Computed values

| formula | space group | case | method | remark | result |
|---|---|---|---|---|---|
| scandium sesquitelluride (Sc2Te3) | Immm | - | PBEsol | without LO-TO splitting | highest optical phonon frequency at Γ 236 cm^-1 |
| A15 Mo3Sn | - | (111) face, terminated by a half-occupied layer of Mo, with Sn beneath | r2SCAN | - | work function φ 4.2 eV |
| orthorhombic Ge2ON2 (110) covered by cubic ZnS (110), coincidence cell 2 | - | - | r2SCAN+rVV10 | - | work per unit area to separate the interface into two free surfaces 0.768 J m⁻²; shortest interatomic distance across the interface 1.94 Å; interfacial dipole energy -0.763 eV |
| Sr4SnN4 | P-1 | - | r2SCAN+U | - | bulk modulus K 74 GPa |